B2 W1 (R-3m) | HSE06 | unit cell volume (hexagonal axes, 9 atoms) 85.06 Å³
Cd1 Pb1 Se2 (P-6m2) | LDA | unit cell volume 251.0 Å³ | number of formula units Z 2 | volume per atom 31.37 Å³